Computed values

With SevenNet-0 (machine-learned potential), we obtain for Sc4TiO4Se4 in No. 12 a conventional cell volume (26 atoms) of 437.6 Å³ and a volume per atom of 16.83 Å³.

Calculations on Na2Pt(OH)6 (disodium hexahydroxoplatinate) in No. 147 with r²SCAN+rVV10 yield a unit cell volume (Z = 1) of 130.5 Å³.

With r2SCAN, we obtain for MgPa2O6 in No. 162 a volume of the conventional unit cell (Z = 1) of 128.0 Å³.

With rigid-ion Morse (force field), we obtain for Sc2Sn2O7 in C2/m a cell volume (Z = 2) of 315.4 Å³.

Calculations on Ba2SrZr2SnO9 in No. 156 with PBE yield a volume of the conventional unit cell of 221.6 Å³ and a number of formula units Z of 1.

Calculations on BaIrP in No. 64 with PET-OMat-S (machine-learned potential) yield a unit cell volume (Z = 8) of 607.3 Å³.

With r2SCAN, we obtain for CuHfVO5 in P-1 a conventional cell volume (Z = 4) of 353.9 Å³.

With MACE-MPA-0 (machine-learned potential), we obtain for BaPd2As2 in No. 123 a unit-cell volume of 112.8 Å³ and a number of atoms in the cell of 5.

Calculations on PbBi in P21/m with PBEsol yield a unit-cell volume (Z = 2) of 124.8 Å³ and a volume per atom of 31.20 Å³.

With r2SCAN, we obtain for Fe8P in P63/mmc a volume of the unit cell of 210.4 Å³ and a number of atoms in the cell of 18.

With PET-OMat-S (machine-learned potential), we obtain for FePt6Cu in P4/mmm a unit cell volume of 118.1 Å³, a number of formula units Z of 1 and a volume per atom of 14.76 Å³.

With SOGGA, we obtain for NbRhCo4 in No. 216 a unit cell volume of 283.7 Å³ and a number of atoms in the cell of 24.

With r²SCAN+rVV10, we obtain for BiInNbTe5 in No. 143 a unit-cell volume of 2097 Å³, a number of atoms in the cell of 64 and a volume per atom of 32.76 Å³.

Calculations on LaHgSi in No. 109 with r2SCAN yield a cell volume (Z = 4) of 298.4 Å³ and a volume per atom of 24.87 Å³.

Calculations on Sb2S3 in C2/m with LDA yield a cell volume V of 458.1 Å³ and a number of formula units Z of 4.

With r2SCAN, we obtain for TiCuAg in P4/nmm a unit cell volume of 91.74 Å³ and a number of atoms in the cell of 6.